Simulation summary

CdGeN2 (Pca21) was studied in r²SCAN, where its total magnetic moment per atom equals 0.00 Bohr magnetons per atom. CeRhAl4Si2 (P4/mmm, #123) was studied in r²SCAN, where its ρ equals 4.74 g/cc, its ΔE vs. competing phases equals -52 meV per atom, its atomization energy per atom equals 4.81 eV atom⁻¹ and its N(EF) equals 0.36 per eV per atom. Sr5Ca4C9S3 (P21, #4) was studied in BEEF-vdW, where its volume per atom equals 19.8 A^3/atom. Tl3OCl (P63/mmc, #194) was studied in HSE06, where its enthalpy of formation equals -0.69 eV atom⁻¹.